Simulation summary

- Ge2 La2 Pt1 (C2/m): r²SCAN average net Bader charge per La atom 1.52 e, average net Bader charge per Pt atom -1.38 e, average net Bader charge per Ge atom -0.83 e
- Ge1 Mg1 Rh2 (P4/mmm): r²SCAN average net Bader charge per Mg atom 1.62 e, average net Bader charge per Rh atom -0.91 e, average net Bader charge per Ge atom 0.20 e
- Ga2 V1 Zr2 (P4/mbm): r²SCAN average net Bader charge per Zr atom 1.33 e, average net Bader charge per V atom 0.35 e, average net Bader charge per Ga atom -1.51 e
- Hf3CP2 (P-3m1): r²SCAN average net Bader charge per Hf atom 1.88 e, average net Bader charge per C atom -2.18 e, average net Bader charge per P atom -1.73 e